Simulation summary

1. Rb₃CePm₂S₆ (C2/m): r2SCAN+rVV10 unit cell volume (Z = 2) 693.8 Å³
2. Hf₃RhCo₂Al₃ (P6̄2m): DFT-PBEsol unit cell volume (Z = 1) 139.9 Å³
3. K2BiSbO6 (R3): DFT-PBE unit cell volume (hexagonal axes) 510.9 Å³, number of formula units Z 3, volume per atom 17.03 Å³
4. CsPdF₃ (P6₃/mmc): DFT-PBE unit cell volume 209.7 Å³, number of atoms in the cell 10